DFT results

We ran rVV10 on GeSb2Te4 (R3m) and found that its volume of the unit cell (hexagonal axes) is 687.9 Å³, its number of formula units Z is 3 and its volume per atom is 32.76 Å³.
We ran LDA on monoclinic Cs2BiSbN2 (Cm) (remark: doubtful: it relaxed to a cell whose proportions differ from the given one's by over 8%) and found that its volume of the unit cell is 390.6 Å³ and its number of formula units Z is 2.
When RbTlSrCr2O8 (R3m) is calculated with r2SCAN+rVV10, the unit cell volume (hexagonal axes) is 602.9 Å³ and the number of atoms in the cell is 39.
We ran r²SCAN on PrRh2H7 (Cmmm) and found that its cell volume (20 atoms) is 171.8 Å³.
When RbSn2PCl6 (P4/mmm) is calculated with GGA-PBEsol, the volume of the conventional unit cell (10 atoms) is 302.0 Å³.
We ran GGA-PBEsol on orthorhombic Sr2ScBiSn2O9 (Cmmm) and found that its volume of the conventional unit cell (30 atoms) is 401.3 Å³.
When cubic SrMgNi4 (F-43m) is calculated with r²SCAN, the unit cell volume (24 atoms) is 356.4 Å³.
When wurtzite aluminum antimonide (P6_3mc) is calculated with PET-OMat-S (machine-learned potential), the unit cell volume is 120.9 Å³, the number of formula units Z is 2 and the volume per atom is 30.24 Å³.
We ran GGA-PBEsol on tetragonal BiTaSe4 (I4_1/a) and found that its unit-cell volume is 642.5 Å³ and its number of formula units Z is 4.
We ran MACE-MPA-0 (machine-learned potential) on orthorhombic Y2TiHf3Ir6 (Immm) and found that its conventional cell volume is 432.5 Å³, its number of formula units Z is 2 and its volume per atom is 18.02 Å³.
We ran r2SCAN+D4 on monoclinic SbSI (antimony sulfoiodide) (C2/m) and found that its unit cell volume (Z = 4) is 371.6 Å³.
We ran HSE on orthorhombic Ti3N2O3 (Cmcm) and found that its unit cell volume is 362.0 Å³ and its number of atoms in the cell is 32.
When triclinic As6S5 (P1) is calculated with r2SCAN+rVV10, the volume of the conventional unit cell (Z = 3) is 847.8 Å³ and the volume per atom is 25.69 Å³.
We ran HSE on tetragonal ZrTe4 (P4/mcc) and found that its volume of the unit cell (10 atoms) is 318.4 Å³.
We ran r²SCAN on D019 MoCo3 (P6_3/mmc) and found that its volume of the unit cell is 90.88 Å³ and its number of formula units Z is 2.
When tetragonal BeSnP2 (I-42d) is calculated with r²SCAN, the cell volume is 317.9 Å³ and the number of formula units Z is 4.
When tetragonal MgMn2Ga (I4/mmm) is calculated with r²SCAN, the unit cell volume (Z = 2) is 125.8 Å³.
When Fe2CoPt (Amm2) is calculated with MACE-MPA-0 (machine-learned potential), the volume of the unit cell is 309.7 Å³, the number of atoms in the cell is 24 and the volume per atom is 12.90 Å³.
When orthorhombic RuPt2 (Cmcm) is calculated with r2SCAN-L, the unit-cell volume (Z = 4) is 181.0 Å³.
We ran r²SCAN on orthorhombic KLuF4 (potassium lutetium tetrafluoride) (Pmn2_1) and found that its volume of the conventional unit cell is 166.0 Å³ and its number of atoms in the cell is 12.
When triclinic K3VO4 (potassium orthovanadate) (P-1) is calculated with r²SCAN, the conventional cell volume (16 atoms) is 284.6 Å³.
When PdNi2InSb (P3m1) is calculated with PET-OMat-S (machine-learned potential), the unit cell volume (Z = 1) is 84.29 Å³.
When CaLaMo2O7 (C2/c) is calculated with r2SCAN+U, the unit-cell volume is 574.2 Å³ and the number of atoms in the cell is 44.
When tetragonal Ga4P3Sb (I-42m) is calculated with AM05, the volume of the unit cell is 359.5 Å³ and the number of formula units Z is 2.